According to DFT-r2SCAN, CoFe3La2Si4 [P-4m2] has a Curie Weiss temperature of -617 K. At the DFT-r2SCAN level, As2Sc5Te2 [Cmce] shows an electrons per atom (filled shells, Te 5s) of 1.7, a band centre from the Fermi level (filled shells, Te 5s) of -12.72 eV, an electrons per atom (filled shells, Te 5p) of 4.6 and a band centre from the Fermi level (filled shells, Te 5p) of -4.40 eV.